DFT results

CoPt₃O₆ [Cmmm]
functional: r2SCAN, quasi-harmonic to first order, at constant pressure, with the electrons' part, if any
CP (r²SCAN, T = 300 K): 184 J/(mol K)

Li₄NiGa₂ [R-3m]
functional: r2SCAN, quasi-harmonic to first order, at constant pressure, with the electrons' part, if any
CP (r²SCAN, T = 300 K): 159.6 J/(mol K)

Al₂SiO₅ [Pmmn]
functional: r2SCAN, quasi-harmonic to first order, at constant pressure, with the electrons' part, if any
CP (r²SCAN, T = 300 K): 123.2 J/(mol K)
experimental value: Al2SiO5 (sillimanite, Pnma): heat capacity = 122.2 J/(mol K) (298 K)

NaBC [P6₃/mmc]
functional: r2SCAN+rVV10, quasi-harmonic to first order, at constant pressure, with the electrons' part, if any
CP (r²SCAN, T = 300 K): 44.4 J/(mol K)

Zn₂Sn₃O₈ [C2/m]
functional: r2SCAN, quasi-harmonic to first order, at constant pressure, with the electrons' part, if any
CP (r²SCAN, T = 300 K): 248 J/(mol K)

PuB₂C [R-3m]
functional: r2SCAN, quasi-harmonic to first order, at constant pressure, with the electrons' part, if any
CP (r²SCAN, T = 300 K): 68.4 J/(mol K)

CaB2C6 [Fmm2]
functional: r2SCAN, quasi-harmonic to first order, at constant pressure, with the electrons' part, if any
CP (r²SCAN, T = 300 K): 99.9 J/(mol K)

Sc₃Ni₄Ge₂Si₂ [Immm]
functional: r2SCAN, quasi-harmonic to first order, at constant pressure, with the electrons' part, if any
CP (r²SCAN, T = 300 K): 257 J/(mol K)

BeHfO3 [R-3c]
functional: r2SCAN, quasi-harmonic to first order, at constant pressure, with the electrons' part, if any
CP (r²SCAN, T = 300 K): 85.5 J/(mol K)

Ti2Al4C5 [R-3m]
functional: r2SCAN, quasi-harmonic to first order, at constant pressure, with the electrons' part, if any
CP (r²SCAN, T = 300 K): 191 J/(mol K)

CdIn2GeAs4 [I-42m]
functional: r2SCAN+rVV10, quasi-harmonic to first order, at constant pressure, with the electrons' part, if any
CP (r²SCAN, T = 300 K): 189.6 J/(mol K)

Mg3ZnSe4 [P-43m]
functional: r2SCAN, quasi-harmonic to first order, at constant pressure, with the electrons' part, if any
CP (r²SCAN, T = 300 K): 185.6 J/(mol K)

Sc₅Hf₃N₈ [R-3m]
functional: r2SCAN, quasi-harmonic to first order, at constant pressure, with the electrons' part, if any
CP (r²SCAN, T = 300 K): 310 J/(mol K)

SmTa₂₆C₂₇ [P-3m1]
functional: r2SCAN, quasi-harmonic to first order, at constant pressure, with the electrons' part, if any
CP (r²SCAN, T = 300 K): 1031 J/(mol K)

BN [Amm2]
functional: r2SCAN, quasi-harmonic to first order, at constant pressure, with the electrons' part, if any
CP (r²SCAN, T = 300 K): 18.6 J/(mol K)
experimental value: BN (phase not stated): heat capacity = 19.728 J/(mol K) (298.15 K)

orthorhombic SrZrO₃ [Pnma]
functional: r2SCAN, quasi-harmonic to first order, at constant pressure, with the electrons' part, if any
CP (r²SCAN, T = 300 K): 103.5 J/(mol K)
experimental value: heat capacity = 100 J/(mol K) (300 K)